[r2SCAN with HSE06 band edges] BiScO3 (space group R3c), O vacancy (remark: further charges may be stable): ε(2+/0) − Ev = 2.62 eV, Ec − ε(2+/0) = 1.66 eV, ε(0/2-) − Ev = 3.28 eV, Ec − ε(0/2-) = 1.00 eV
[r2SCAN with HSE06 band edges] Mg2SiO4 (space group Cmc21), interstitial Si (remark: further charges may be stable): ε(4+/2+) − Ev = 2.77 eV, Ec − ε(4+/2+) = 3.97 eV, ε(2+/0) − Ev = 4.84 eV, Ec − ε(2+/0) = 1.90 eV
[DFT-HSE06] Sr2SnO4 (space group Cmce), Sr self-interstitial (remark: further charges may be stable): ε(2+/+) − Ev = 4.53 eV, Ec − ε(2+/+) = 0.08 eV, ε(+/0) − Ev = 4.59 eV, donor ionization energy (+/0) = 0.02 eV
[DFT-HSE06] Ga3AlN4 (space group Pm), Al vacancy: ε(2-/3-) − Ev = 2.41 eV, Ec − ε(2-/3-) = 1.31 eV
[r2SCAN with HSE06 band edges] foordite (SnNb2O6), missing O atom, site 8f at 0.07 0.08 0.59 (remark: further charges may be stable): ε(2+/0) − Ev = 1.76 eV
[DFT-HSE06] Mg3TeO6 (space group R-3), Te self-interstitial: ε(4+/3+) − Ev = 2.84 eV, Ec − ε(4+/3+) = 2.26 eV, ε(3+/2+) − Ev = 2.92 eV, Ec − ε(3+/2+) = 2.18 eV
[DFT-r2SCAN] β-Ga2O3 (space group C2/m), Be on Ga's site next to Li on Ga's site (remark: the host may rearrange around Be_Ga–Li_Ga(+1)): ε(+/0) − Ev = 0.18 eV
[DFT-r2SCAN] monoclinic HfO2 (space group P21/c), complex formed by substitutional Sc on the Hf site and substitutional S on the O site (remark: S_O–Sc_Hf(+5) may not be converged; a level of S_O–Sc_Hf may be missing): ε(5+/3+) − Ev = 0.49 eV
[DFT-HSE06] alpha-Al2O3, complex formed by a Cu interstitial and substitutional N on the O site: ε(3+/2+) − Ev = 0.63 eV, Ec − ε(3+/2+) = 7.48 eV, ε(2+/+) − Ev = 1.60 eV, Ec − ε(2+/+) = 6.51 eV, ε(+/0) − Ev = 3.81 eV, donor ionization energy (+/0) = 4.30 eV
[r2SCAN+rVV10 with HSE06 band edges] C2H9BKN (space group P21/c), substitutional S on the N site: ε(+/0) − Ev = 2.56 eV, donor ionization energy (+/0) = 2.46 eV, acceptor ionization energy (0/-) = 3.10 eV, Ec − ε(0/-) = 1.92 eV
[r2SCAN+rVV10 with HSE06 band edges] Ba2CaBi2 (space group Cmc21), substitutional K on the Ba site, site 4a at 0 0.04 0: acceptor ionization energy (0/-) = 0.04 eV, Ec − ε(0/-) = 1.32 eV
[DFT-HSE06] C (space group Fd-3m), Be on C's site next to interstitial H (remark: at or just beyond a band edge in HSE06): ε(+/0) − Ev = -0.08 eV, donor ionization energy (+/0) = 5.38 eV
[DFT-HSE06] Sr2BN2F (space group Pnma), missing F atom: ε(+/0) − Ev = 2.34 eV, donor ionization energy (+/0) = 1.40 eV, acceptor ionization energy (0/-) = 3.51 eV, Ec − ε(0/-) = 0.23 eV
[DD-RSH-CAM] Ba3Ir(CN)3 (space group P63/m), C vacancy: ε(2+/+) − Ev = 0.25 eV, Ec − ε(2+/+) = 1.24 eV, ε(+/0) − Ev = 0.45 eV, donor ionization energy (+/0) = 1.04 eV, acceptor ionization energy (0/-) = 0.72 eV, Ec − ε(0/-) = 0.77 eV
[DFT-HSE06] MgZn2S3 (space group Imm2), Al on Mg's site: ε(+/0) − Ev = 3.64 eV, donor ionization energy (+/0) = 0.05 eV
[DFT-HSE06] CaZnSi2O6 clinopyroxene, Si-on-Zn antisite (remark: further charges may be stable): ε(2+/0) − Ev = 5.03 eV, Ec − ε(2+/0) = 1.14 eV
[r2SCAN with HSE06 band edges] YPS (space group Pnma), missing Y atom, site 4c at 0.01 0.25 0.15 (remark: further charges may be stable): ε(-/3-) − Ev = 0.80 eV, Ec − ε(-/3-) = 0.11 eV
[r2SCAN with HSE06 band edges] MgSiAsP (space group Cc), Al on Si's site: acceptor ionization energy (0/-) = 0.05 eV, Ec − ε(0/-) = 1.82 eV
[r2SCAN with HSE06 band edges] BaSc2Si3O10 (space group P21/m), missing O atom, site 4f at 0.46 0.14 0.17 (remark: further charges may be stable): ε(2+/0) − Ev = 3.71 eV, Ec − ε(2+/0) = 3.13 eV
[DFT-HSE06] HfAs8O18 (space group C2/c), H interstitial: ε(+/-) − Ev = 3.03 eV, Ec − ε(+/-) = 2.12 eV
[DFT-HSE06] Li3BN2 (space group P21/c), Si on B's site: ε(+/-) − Ev = 2.81 eV, Ec − ε(+/-) = 1.90 eV, ε(-/2-) − Ev = 4.63 eV, Ec − ε(-/2-) = 0.07 eV
[r2SCAN+rVV10 with HSE06 band edges] AgCuZnSnTe4 (space group I-4), substitutional Sr on the Ag site: ε(+/0) − Ev = 0.43 eV, donor ionization energy (+/0) = 0.01 eV
[r2SCAN with HSE06 band edges] ZrP2S6 (space group P42/m), As on S's site, site 4j at 0.18 0.84 0: ε(2+/+) − Ev = 0.16 eV, Ec − ε(2+/+) = 2.34 eV, ε(+/0) − Ev = 1.24 eV, donor ionization energy (+/0) = 1.26 eV, acceptor ionization energy (0/-) = 1.39 eV, Ec − ε(0/-) = 1.11 eV
[DFT-HSE06] HfMo2O8 (space group P-31c), substitutional Nb on the Hf site, site 4f at 1/3 2/3 0.03: ε(+/0) − Ev = 3.62 eV, donor ionization energy (+/0) = 1.04 eV, acceptor ionization energy (0/-) = 4.42 eV, Ec − ε(0/-) = 0.24 eV